1. titanium germanide TiGe in Cmcm, orthorhombic: r2SCAN softest optical mode frequency at q = 0 (negative if unstable) 112.6 cm⁻¹
2. chlormanganokalite (K4MnCl6): r2SCAN volumetric mass density 2.29 g/cm3, decomposition energy ΔEd (compound minus competing phases) -9 meV per atom, cohesive energy 3.39 eV atom⁻¹; vs observed: density 2.31 g/cm³ (chloromanganokalite, single crystal, natural mineral, specific gravity)